LiAcZr2N4 (Cmcm) by DFT (r2SCAN) → electron DOS effective mass 0.40 m0, conduction band effective density of states Nc at 300 K 6.4e+18 cm⁻³, spacing of the two lowest CBs 0.71 eV, effective hole mass 1.1 m0, m*_DOS,h 2.1 m0, valence-band effective DOS at 300 K 7.6e+19 cm⁻³
BaCuBSe3 (C2/m), (001) facet, 21.2 Å film by DFT-PBEsol → E_surf 0.14 J/m2